Calculated properties

## CoNi intermetallic [Pnma, orthorhombic], (1 0 0) facet, 8.5 Å slab
r²SCAN results
surface energy: 2.39 J/m2

## Sc2Ni3P4 [P-4m2], (102) surface, no spin
r²SCAN results
surface energy: 1.35 J/m2

## titanium tin oxide (Ti5Sn3O) [P6_3/mcm, hexagonal], (10-12) facet
r²SCAN results
surface energy: 1.38 J/m2

## FeRu3 intermetallic [Pm-3m, cubic], (1 1 1) facet
r²SCAN results
surface energy: 2.36 J/m2

## SrCa3Cu intermetallic [P2_1/m, monoclinic], (1 0 0) facet, Sr termination above Ca
r²SCAN results
surface energy: 0.45 J/m2

## BaCO3 [R3m], (11-20) surface
r²SCAN results
surface energy: 0.52 J/m2

## NiAu2In [I4/mmm], (100) surface, 6.1 Å film
LDA results
remark: doubtful: it includes the strain energy of another functional's geometry
surface energy: 1.60 J/m2

## Zr3Ir2RhAl3 intermetallic [P-62m, hexagonal], (10-10) facet, 18.3 Å slab
HSE06 results
remark: doubtful: it includes the strain energy of another functional's geometry
surface energy: 2.24 J/m2

## WSeS [P-3m1, trigonal], (0001) facet, Se termination above W, Se and S
r2SCAN+rVV10 results
surface energy: 0.21 J/m2

## iron boride (Fe3B2) [P4/mbm, tetragonal], (2 0 1) facet
r²SCAN results
surface energy: 2.51 J/m2

## barium niobium oxide (BaNb7O9) [P4/mmm, tetragonal], (1 0 1) facet, a half layer of O termination above Nb2O2
r²SCAN results
surface energy: 1.78 J/m2

## YPt2In [P63/mmc], (0001) surface, ending in half a plane of In over Pt
r²SCAN results
surface energy: 1.44 J/m2

## gold indium antimonide (Au3InSb2) [I4/mmm, tetragonal], (1 0 0) facet, 7.9 Å slab
r²SCAN results
surface energy: 0.69 J/m2

## Cd2HgO3 [Imm2], (010) surface, 10.8 Å film
HSE06 results
remark: doubtful: it includes the strain energy of another functional's geometry
surface energy: 0.76 J/m2

## Sn2OF2 [C2/m, monoclinic], (1 0 0) facet, Sn termination above 2 F
r2SCAN+rVV10 results
surface energy: 0.27 J/m2

## Y2HfO5 [Cmcm], (023) surface
r²SCAN results
surface energy: 1.14 J/m2

## zinc gallium nitride (Zn3GaN3) [R3m, rhombohedral], (0001) facet
r²SCAN results
surface energy: 1.10 J/m2

## palladium copper antimonide (Pd5Cu2Sb) [I4/mmm, tetragonal], (1 0 0) facet, 4.0 Å slab
r2SCAN+SOC results
remark: doubtful: it includes the strain energy of another functional's geometry
surface energy: 1.48 J/m2

## Hf4RuZn3 [P4/mmm], (110) surface, 11.5 Å film
HSE06 results
remark: doubtful: it includes the strain energy of another functional's geometry
surface energy: 1.94 J/m2

## CaCuIn2 intermetallic [Cmcm, orthorhombic], (0 1 0) facet, 16.0 Å slab
PBEsol results
surface energy: 0.72 J/m2

## Pt3Pd2Zn4 [P-3m1], (11-20) surface, 8.5 Å film
r²SCAN results
surface energy: 1.46 J/m2

## Ta2IrAl3 intermetallic [P6_3/mmc, hexagonal], (20-21) facet
PBEsol results
surface energy: 2.30 J/m2

## lanthanum zinc oxide (La3ZnO) [Imma, orthorhombic], (0 1 0) facet
r²SCAN results
surface energy: 0.88 J/m2

## Sc2Ni4Ga3 intermetallic [Cmce, orthorhombic], (1 0 1) facet, spin polarization neglected
r²SCAN results
surface energy: 1.54 J/m2